DFT results

r²SCAN predicts that SiP₆SeCl₂ in P2₁/c (gap: HSE06, wavelength: 589, thickness: 500) has a calculated E_P at the smallest direct gap of 1.28 eV.

r²SCAN predicts that MgZrN₂ (magnesium zirconium nitride) in I4₁/amd has a calculated E_P at the smallest direct gap of 0.00 eV.

r²SCAN+rVV10 predicts that GeSiS₄ in I-4 has a calculated E_P at the smallest direct gap of 0.05 eV.